* LaTiIr [P4/nmm]: r2SCAN enthalpy of formation -0.72 eV/atom